Calculated properties

Al₃CuGe₂Sc₃ [P6̄2m] by r²SCAN -> magnetic moment 0.00 μB per formula unit
Co₂IN [P3m1] by GGA-PBE -> magnetic moment 0.00 μB per formula unit
Pt4NiCu5 [P4/mmm] by GGA-PBEsol -> magnetic moment 0.41 μB per formula unit
Se₄SnV [P3̄m1] by GGA-PBE (remark: another spin order may be lower) -> magnetic moment 1.13 μB per formula unit